Compound  Space group  System  Functional  Remark  Result
CaZn2Al2  I4/mmm  -  r2SCAN meta-GGA  -  optical dielectric constant (real part, 633 nm) 3.8; imaginary part of the relative permittivity at 633 nm 24
As2 Ca1 Sr2  Ibam, no. 72  -  r²SCAN + SOC  -  ratio of electrical conductivity to relaxation time at 900 K without doping 0.00059 ×10¹⁸ per Ω m s
β-Al0.5In0.25Ga1.25O3/β-Al0.5Ga1.5O3 on β-Ga2O3(010)  -  -  a dielectric-dependent hybrid + SOC  this method failed a lab check: barrier for holes  valence-band edge of β-Al0.5In0.25Ga1.25O3 above that of β-Al0.5Ga1.5O3 0.0342 eV
PdTe4  Pmna  -  r²SCAN+rVV10  -  stiffness coefficient c11 86.3 GPa; stiffness coefficient c12 26.4 GPa; stiffness coefficient c22 44.5 GPa; stiffness coefficient c23 28.6 GPa
Cr1 La1 O6 Ti1  P-31c, no. 163  -  r²SCAN+U  -  zz component of the La electric-field-gradient tensor in its principal axis system -6.48 ×10²¹ V/m²; lanthanum electric field gradient (EFG) asymmetry parameter 0.00; La quadrupolar coupling magnitude 32.3 MHz; highest La NQR frequency 6.92 MHz; zz component of the Cr electric-field-gradient tensor in its principal axis system -11.5 ×10²¹ V/m²; chromium electric field gradient (EFG) asymmetry parameter 0.00
Ca1 In4 Sc3  R-3m, no. 166  -  r2SCAN meta-GGA  -  ε2 at 3 eV excluding the intraband (Drude) term 13; ε2 at 5 eV excluding the intraband (Drude) term 7.3
beta-gallium sesquioxide  C2/m, no. 12  magnesium at an interstitial site  r²SCAN with HSE06 band edges  further charges may be stable  charge-state transition level (+1/+2) referenced to the VBM 4.06 eV; charge-state transition level (+1/+2) under the CBM 0.12 eV; charge-state transition level (0/+1) under the CBM 0.03 eV
Al2 B1 Ga2 P5  R3m, no. 160  -  PET-OMAD-S (machine-learned potential)  -  lowest Γ-point phonon frequency excluding acoustic modes (imaginary reported as negative) 56.02 cm⁻¹